At the r2SCAN level, Au5In2Ga (P1) shows a theoretical band gap with spin-orbit coupling of 0.00 eV.
At the HSE06 level, a random solid solution of Y$_{6}$W$_{0.25}$Te$_{0.75}$O$_{12}$ (R$\bar{3}$) shows a theoretical band gap with spin-orbit coupling of 4.53 eV.
According to r2SCAN, Ti$_{3}$WN$_{4}$ (Pm$\bar{3}$m) has a theoretical band gap with spin-orbit coupling of 0.00 eV.
According to r2SCAN, Hf$_{2}$Zr$_{2}$Pd (C2/m) has a theoretical band gap with spin-orbit coupling of 0.00 eV.
At the r2SCAN level, Hf$_{2}$NbRu$_{5}$B$_{2}$ (P4/mbm) shows a theoretical band gap with spin-orbit coupling of 0.00 eV.
At the r²SCAN+rVV10 level, NpTe$_{3}$ (Cmcm) shows a theoretical band gap with spin-orbit coupling of 0.00 eV.
According to r2SCAN, Ca$_{2}$Pt$_{3}$Al$_{4}$Si (P$\bar{4}$m2) has a theoretical band gap with spin-orbit coupling of 0.00 eV.
At the r2SCAN level, NpPu2As2N2 (C2/m) shows a theoretical band gap with spin-orbit coupling of 0.00 eV.
At the r2SCAN level, CoNiPt2 (P4/mmm) shows a theoretical band gap with spin-orbit coupling of 0.00 eV.
At the r2SCAN level, Pt$_{5}$AlSi (P4/mmm) shows a theoretical band gap with spin-orbit coupling of 0.00 eV.
At the r2SCAN level, Ca$_{2}$RuIr$_{3}$Ga$_{4}$ (P$\bar{4}$m2) shows a theoretical band gap with spin-orbit coupling of 0.00 eV.
At the r2SCAN level, NiPt$_{6}$Ge (Fmmm) shows a theoretical band gap with spin-orbit coupling of 0.00 eV.
At the r2SCAN level, SrPdAu$_{11}$ (C2/m) shows a theoretical band gap with spin-orbit coupling of 0.00 eV.
According to r2SCAN, Hf$_{2}$Ag$_{3}$ (P4/nmm) has a theoretical band gap with spin-orbit coupling of 0.00 eV.
According to r2SCAN, Laves phase U$_{2}$Fe$_{3}$Ge (P6$_{3}$/mmc) has a theoretical band gap with spin-orbit coupling of 0.00 eV.
At the HSE06 level, TlHo2(AsO4)3 (C2/c) (remark: 4f levels left out) shows a theoretical band gap with spin-orbit coupling of 3.49 eV.
According to HSE06, a random solid solution of Sc$_{0.9}$Y$_{0.1}$VO$_{4}$ (I4$_{1}$/a) has a theoretical band gap with spin-orbit coupling of 3.99 eV and a theoretical gap bowing of 0.30 eV.
According to HSE06, La$_{2}$SiTe (P6$_{3}$/mmc) has a theoretical band gap with spin-orbit coupling of 0.00 eV.
According to r2SCAN, InTa$_{4}$Se$_{8}$ (F$\bar{4}$3m) has a theoretical band gap with spin-orbit coupling of 0.00 eV.
According to r2SCAN, CaAuIn (P$\bar{6}$2m) has a theoretical band gap with spin-orbit coupling of 0.00 eV.
At the r²SCAN+rVV10 level, TiTeS (R$\bar{3}$m) shows a theoretical band gap with spin-orbit coupling of 0.00 eV.
According to r²SCAN+U+rVV10, Cs4TlMn3Br12 (Im-3m) has a theoretical band gap with spin-orbit coupling of 0.18 eV.
At the r2SCAN level, NbRh$_{5}$Pt$_{6}$ (Immm) shows a theoretical band gap with spin-orbit coupling of 0.00 eV.
According to r2SCAN, Pt$_{3}$Al$_{5}$Si (C2/c) has a theoretical band gap with spin-orbit coupling of 0.00 eV.
According to r2SCAN, Li2Mg2PdAuGa2 (P-4m2) has a theoretical band gap with spin-orbit coupling of 0.00 eV.
At the r2SCAN level, TaWPd$_{6}$ (Pmm2) shows a theoretical band gap with spin-orbit coupling of 0.00 eV.
According to r2SCAN, Ta5RuPt4 (P4/mmm) has a theoretical band gap with spin-orbit coupling of 0.00 eV.
According to r²SCAN+rVV10, Cs$_{2}$PbBi (Pbcm) has a theoretical band gap with spin-orbit coupling of 0.00 eV.
At the r2SCAN level, CePtSi (I4$_{1}$md) shows a theoretical band gap with spin-orbit coupling of 0.00 eV. Measurements on it find a band gap of 0 eV (a metal, no gap).
At the HSE06 level, Pd3Bi2Se (C2/c) shows a theoretical band gap with spin-orbit coupling of 0.00 eV.
At the r2SCAN level, Ni$_{7}$GaSb$_{2}$As$_{2}$ (I4/mmm) shows a theoretical band gap with spin-orbit coupling of 0.00 eV.
According to HSE06, Ba2Sr3CaMg2Si4O16 (Pm) has a theoretical band gap with spin-orbit coupling of 6.66 eV.